First-principles data

| Crystal | Space group | Theory | Result |
|---|---|---|---|
| TiMo8 | I4/mmm | r²SCAN | shear modulus μ 114 GPa; modulus of elasticity in tension 297 GPa |
| Co3AlO6 | C2/m | r²SCAN+U | magnetization M 0.60 μB/atom |